* Ta2NiAl (P4mm): r²SCAN quadrupole coupling size (Al) 2.87 MHz, highest NQR line (Al) 0.861 MHz
* Ho2CF2 (P-3m1): r²SCAN strongest infrared line 377 cm-1, strongest infrared line's intensity 2324 km/mol, total infrared intensity 5345 km/mol, highest polar longitudinal frequency 596 cm-1